compound & symmetry & system & experiment & method & remark & result \\
\hline
tetragonal Cd$_{2}$GeSe$_{4}$ & I$\bar{4}$2m & neutral $\mathrm{Ge_{Cd}}$, 35-atom host supercell, chemical potentials taken from the elemental phases & - & r2SCAN+SOC & doubtful: it includes the strain energy of another functional's geometry & defect formation energy 1.94 eV \\
orthorhombic Rb$_{2}$NbPdS$_{4}$ & Fddd & - & - & r2SCAN+rVV10 shifted to the HSE06 gap & - & computed absorption onset energy minus bandgap 0.19 eV; direct optical absorption onset E$_{onset}$ at 10 μm⁻¹ 1.32 eV; ideal solar conversion efficiency of a 0.5 micron thick PV cell without phonon-assisted absorption 25.8 % \\
Ra2SrHf2O7 & I4/mmm & - & - & hybrid DFT (HSE06) & - & ρ$_{calc}$ 8.714 g/cm^3; average distance from each atom to its closest neighbor 2.271 angstrom; length of lattice vector a 4.167 angstrom; c 22.14 angstrom; ⟨d$_{NN}$⟩ (Ra site, 9-fold coordination) 2.931 angstrom \\
CsAgOsBr6 & P312 & - & - & hybrid DFT (HSE06) & - & computed smallest direct band-gap energy E$_{g}$,dir 1.30 eV \\
triclinic C$_{12}$H$_{6}$O$_{4}$·2H$_{2}$O & P$\bar{1}$ & - & - & r2SCAN+rVV10 & - & hull distance 294 meV/atom; energy of cohesion 5.10 eV per atom; ρ$_{calc}$ 1.54 g/cm^3 \\
trigonal HfZrPtS$_{6}$ & P3m1 & - & - & BEEF-vdW & - & heat of formation -1.21 eV per atom \\
orthorhombic Mo$_{3}$Ge$_{4}$Si$_{2}$ & C222 & at the lattice parameters of Ta$_{3}$Ge$_{4}$Si$_{2}$ & - & DFT (r2SCAN) & - & average distance from each atom to its closest neighbor 2.608 angstrom; ⟨d$_{NN}$⟩ (Mo site, 10-fold coordination) 2.757 angstrom \\
Cu2O & Cmcm & - & Cu2O (cubic, Pn-3m): density 6 g/cm³ (298 K) & DFT (r2SCAN) & doubtful & ρ$_{calc}$ 6.060 g/cm^3; c 5.889 angstrom \\
NiS2F2 & P-1 & - & - & r2SCAN+rVV10 & - & d$_{NN}$(S–S) 1.91 angstrom; Ni–F nearest-neighbor distance 1.95 angstrom \\
WSTe & Pm & sheet, 1 layer & - & optB88-vdW & - & cleavage energy 0.41 J m-2 \\
tetragonal Ba$_{2}$Au$_{3}$InBi$_{4}$ & P$\bar{4}$m2 & - & - & r2SCAN+rVV10 & - & plasma frequency ω$_{p}$ 4.18 eV; Fermi-surface rms average of v$_{F}$ 8.40 ×10⁵ m/s; ρ·λ 24.8 ×10⁻¹⁶ Ω m²; plasma frequency along the direction where it is lowest 1.20 eV; highest plasma frequency ω$_{p}$ in any direction 5.05 eV; resistivity–mean free path product along the best axis 17.2 ×10⁻¹⁶ Ω m² \\
Sc2NiGeSi & C2/m & - & - & DFT (r2SCAN) & - & Sc-3d N(E$_{F}$) per eV per Sc atom 0.62; Ni-3d N(E$_{F}$) per eV per Ni atom 0.43; Ge-4s N(E$_{F}$) per eV per Ge atom 0.008; Ge-4p N(E$_{F}$) per eV per Ge atom 0.13; Si-3p N(E$_{F}$) per eV per Si atom 0.24 \\
hexagonal TiBi & P6$_{3}$/mmc & initial symmetry P63/mmc & - & MACE-MPA-0 (machine-learned potential) & - & heat of formation -0.06 eV per atom \\
monoclinic RbMoBr$_{3}$Cl$_{3}$ & Cm & - & - & r2SCAN+U+rVV10 & - & occupied Cl 3p band centre relative to the VBM -2.18 eV \\
LaNiAg & Cmcm & - & - & DFT (r2SCAN) & - & reflectivity at 450 nm 50 %; reflectivity at 550 nm 53 %; reflectivity at 633 nm 52 %; reflectivity at 650 nm 53 % \\
BaSn2Bi3 & Pmmn & - & - & r2SCAN+rVV10 & - & ρλ along the worst axis 136 ×10⁻¹⁶ Ω m² \\
Cu2In4SbPSe4 & C222 & - & - & N12-SX & - & computed lowest direct band-gap energy E$_{dir}$ 0.444 eV \\
altaite (PbTe) & - & - & a = 6.46 Å (single crystal, 300 K) & r2SCAN-L & - & length of lattice vector a 6.556 angstrom \\
triclinic LiSiSe$_{2}$ & P$\bar{1}$ & - & - & hybrid DFT (HSE06) & - & computed energy band gap 2.57 eV \\
Pd3CeRb2S6 & Fmmm, orthorhombic & - & - & r2SCAN+rVV10 & - & occupied Pd 4d band centre relative to the VBM -2.55 eV; sulfur 3p occupation number per atom 4.6; occupied S 3p band centre relative to the VBM -2.42 eV \\
triclinic VMoO$_{5}$ & P$\bar{1}$ & - & - & r2SCAN+U & - & magnetic moment 0.00 μB/atom \\
Al3InAs4 & P-43m & at 1.5 GPa & - & DFT (r2SCAN) & - & min. optical phonon freq. at Γ (imag. as negative) 73.59 cm-1; mean high-frequency relative permittivity 8.884; n$_{avg}$ (long-wavelength limit, mean over directions) 2.981; optical anisotropy Δn (n$_{e}$ − n$_{o}$) 0.000 \\
β′-Mg$_{9}$Si$_{5}$ & - & holes & - & HSE06 + spin-orbit coupling & - & Seebeck coefficient at 900 K and a carrier concentration of 1e+18 cm⁻³ -29 uV/K; Seebeck coefficient at 900 K and a carrier concentration of 1e+19 cm⁻³ 26 uV/K; Seebeck coefficient at 900 K and a carrier concentration of 1e+20 cm⁻³ 193 uV/K; Seebeck coefficient at 900 K and a carrier concentration of 1e+21 cm⁻³ 104 uV/K \\
amorphous hafnium niobium oxide (Nb/(Hf+Nb) = 0.3) & - & - & - & r2SCAN+rVV10 & a learned potential made the glass & density d 7.81 g/cm^3 \\